Simulation summary

crystal, symmetry, system, theory, remark, result
tungstenite (tungsten disulfide), #194, Cl at the S position complexed with Mo at the W position, DFT (r2SCAN), at or just beyond a band edge in HSE06, (0/-1) charge transition level above the VBM 1.25 eV
LiGaSi2O6 clinopyroxene, #15, Sn at the Ga position, DD-RSH-CAM, "The perfect crystal gains by a distortion that a defect or a carrier set off in another calculation, so it is probably unstable at 0 K, and these numbers are for the undistorted form", (+1/-1) charge transition level above the VBM 6.70 eV; (+1/-1) charge transition level below the CBM 2.12 eV
KTP-type rubidium titanyl phosphate, -, "missing O atom, 4a site at (0.22, 0.55, 0.68)", r2SCAN with HSE06 band edges, further charges may be stable, (+2/+1) charge transition level above the VBM 3.61 eV; (+2/+1) charge transition level below the CBM 1.18 eV
monoclinic Al4(P2S6)3, #5, "Cl at the S position, 4c lattice site at (0.08, 0.02, 0.76) in reduced coordinates", DD-RSH-CAM, -, (+1/-1) charge transition level above the VBM 2.09 eV; (+1/-1) charge transition level below the CBM 1.61 eV
tetragonal Ba2ScO3F, #107, "missing O atom, crystallographic site 4b, atomic coordinates (0, 0.5, 0.14)", r2SCAN with HSE06 band edges, further charges may be stable, (+2/+1) charge transition level above the VBM 2.83 eV; (+2/+1) charge transition level below the CBM 2.21 eV; (+1/0) charge transition level above the VBM 3.90 eV; (+1/0) charge transition level below the CBM 1.14 eV
alpha-BaZn2As2, Pnma, Ba vacancy, hybrid DFT (HSE06), -, (0/-1) charge transition level above the VBM 0.00 eV; (0/-1) charge transition level below the CBM 0.78 eV; (-1/-2) charge transition level above the VBM 0.04 eV; (-1/-2) charge transition level below the CBM 0.74 eV
2H-tungsten diselenide, -, O at the Se position complexed with a missing Se atom, hybrid DFT (HSE06), -, (0/-1) charge transition level above the VBM 1.14 eV; (0/-1) charge transition level below the CBM 0.31 eV
tetragonal Cu2MgSnSe4 (copper magnesium tin selenide), #82, Li at the Mg position, r2SCAN with HSE06 band edges, -, (0/-1) charge transition level above the VBM 0.05 eV; (0/-1) charge transition level below the CBM 0.92 eV
monoclinic AgGeSbO5, #15, Ge antisite on the Sb site, r2SCAN with HSE06 band edges, further charges may be stable, (0/-1) charge transition level above the VBM 1.20 eV; (0/-1) charge transition level below the CBM 0.91 eV
trigonal AgGaP2Se6, #163, Cl at the Se position, hybrid DFT (HSE06), -, (+1/-1) charge transition level above the VBM 0.97 eV; (+1/-1) charge transition level below the CBM 0.39 eV
Ge3O4, P42/mbc, "F on O's site, site 8g at 0.33 0.83 0.25", DD-RSH-CAM, -, (+1/-1) charge transition level above the VBM 2.55 eV; (+1/-1) charge transition level below the CBM 1.32 eV
tetragonal CdBeS2, #122, Li at the Be position, hybrid DFT (HSE06), -, (+1/-1) charge transition level above the VBM 0.45 eV; (+1/-1) charge transition level below the CBM 3.07 eV
rhombohedral CdInSbTe, #160, H interstitial, r2SCAN+rVV10 with HSE06 band edges, -, (+1/0) charge transition level above the VBM 0.81 eV; (+1/0) charge transition level below the CBM 0.00 eV
tetragonal ordered ZnTe0.5Se0.5, #115, N at the Te position, r2SCAN+rVV10 with HSE06 band edges, -, (0/-1) charge transition level above the VBM 0.07 eV; (0/-1) charge transition level below the CBM 1.91 eV
beta-silicon nitride, #176, Ge at the Si position complexed with a Si antisite on the N site, DFT (r2SCAN), Ge_Si–Si_N can rearrange into a lower defect, (+3/+2) charge transition level above the VBM 0.40 eV
monoclinic ordered CuGa0.5Al0.5SeS, #5, F at the S position, hybrid DFT (HSE06), -, (+1/-1) charge transition level above the VBM 1.28 eV; (+1/-1) charge transition level below the CBM 0.89 eV
monoclinic RbAg3S2, #12, "Cl at the S position, atomic position 4i: 0.48, 0, 0.77", DD-RSH-CAM, -, (+1/0) charge transition level above the VBM 1.53 eV; (+1/0) charge transition level below the CBM 0.02 eV
LiNbO3-type zinc metagermanate, #161, Sb at the Ge position, hybrid DFT (HSE06), -, (+1/0) charge transition level above the VBM 3.67 eV; (+1/0) charge transition level below the CBM 0.01 eV
monoclinic La4Al2O9, #14, "missing La atom, site multiplicity 4, Wyckoff letter e, coordinates 0.17 0.63 0.57", r2SCAN with HSE06 band edges, further charges may be stable, (0/-3) charge transition level above the VBM 1.79 eV; (0/-3) charge transition level below the CBM 3.92 eV
triclinic Sb2S3 (antimony trisulfide), #2, H interstitial, r2SCAN+rVV10 with HSE06 band edges, further charges may be stable, (+1/-1) charge transition level above the VBM 1.51 eV; (+1/-1) charge transition level below the CBM 0.93 eV
orthorhombic SrIn2S4 (strontium indium sulfide), #70, S self-interstitial, r2SCAN+rVV10 with HSE06 band edges, -, (+2/+1) charge transition level above the VBM 0.76 eV; (+2/+1) charge transition level below the CBM 2.45 eV; (+1/0) charge transition level above the VBM 0.84 eV; (+1/0) charge transition level below the CBM 2.38 eV; (0/-2) charge transition level above the VBM 2.10 eV; (0/-2) charge transition level below the CBM 1.12 eV
melt-quenched amorphous Sn33.33O66.67, -, "Ag interstitial, mean value for the sites sampled", hybrid DFT (HSE06), this method failed its lab check; a learned potential made the glass, (+2/+1) charge transition level above the VBM 1.12 eV; (+2/+1) charge transition level below the CBM 1.19 eV
MgZn2Te3, Cc, "Zn on Te's site, site 4a at 0.37 0.24 0.63", DD-RSH-CAM, -, (-1/-2) charge transition level above the VBM 2.48 eV; (-1/-2) charge transition level below the CBM 0.65 eV
monoclinic Cu2HgSnSeS3, #8, missing Cu atom, hybrid DFT (HSE06), -, (0/-1) charge transition level above the VBM 0.05 eV; (0/-1) charge transition level below the CBM 0.57 eV